[MACE-MPA-0 (machine-learned potential)] Tl2Te5 (I4/m): cell volume V (14 atoms) = 492.1 Å³
[DFT-PBE] RuMo7 (P2/m): cell volume V = 124.3 Å³, number of formula units Z = 1
[DFT-r2SCAN] Li2TaNbO6 (R3): cell volume V (hexagonal axes) = 316.2 Å³, number of formula units Z = 3, volume per atom = 10.54 Å³
[DFT-PBE] Sc3AlN4 (Pm-3m): cell volume V = 86.94 Å³, number of formula units Z = 1, volume per atom = 10.87 Å³
[DFT-r2SCAN] Tc2H (P-31m): cell volume V (9 atoms) = 90.81 Å³
[PET-OMat-S (machine-learned potential)] Pt2Si (P-62m): cell volume V = 133.8 Å³, number of formula units Z = 3, volume per atom = 14.87 Å³
[HSEsol] Cs4Sc3InP8S28 (C2): cell volume V (Z = 2) = 2325 Å³
[DFT-r2SCAN] YCuW2O8 (P-1): cell volume V = 154.4 Å³, number of formula units Z = 1
[DFT-PBEsol] Y3GaAl3N7 (Cm): cell volume V (Z = 2) = 374.7 Å³
[DFT-r2SCAN] CaScPd2 (P4/mmm): cell volume V = 78.92 Å³, number of atoms in the cell = 4, volume per atom = 19.73 Å³
[DFT-r2SCAN] Ca2AuSn2 (C2/m): cell volume V = 530.0 Å³, number of atoms in the cell = 20
[DFT (LDA)] cubic perovskite EuTiO3: cell volume V = 56.60 Å³, number of atoms in the cell = 5
[DFT (LDA)] Ba2AlNbO6 (Fm-3m): cell volume V (Z = 4) = 491.0 Å³
[DFT-PBEsol] MgTiPtCu (F-43m): cell volume V (16 atoms) = 236.8 Å³, volume per atom = 14.80 Å³
[r2SCAN+U+rVV10] Cs3MnCl5 (I4/mcm): cell volume V (36 atoms) = 1217 Å³, volume per atom = 33.80 Å³
[BEEF-vdW] W5B21 (P63/m): cell volume V (Z = 2) = 446.7 Å³
[DFT-r2SCAN] ErAlB4 (Cmmm): cell volume V (Z = 4) = 239.3 Å³
[DFT-r2SCAN] LaRhIn2 (Cmcm): cell volume V (Z = 4) = 371.6 Å³
[DFT-PBEsol] GeSi7C8 (P3m1): cell volume V (16 atoms) = 168.4 Å³
[DFT-PBE] Ir2NiSi6 (Immm): cell volume V (Z = 2) = 267.3 Å³
[DFT-HSE06] CsRbCd2P2 (P4mm): cell volume V = 175.5 Å³, number of formula units Z = 1
[HISS] tetragonal TiIr: cell volume V (Z = 1) = 29.27 Å³
[DFT (LDA)] BaCa2NP (P4/mmm): cell volume V (Z = 1) = 116.0 Å³
[DFT-r2SCAN] Cu3InS3 (R-3): cell volume V (hexagonal axes, 42 atoms) = 731.6 Å³, volume per atom = 17.42 Å³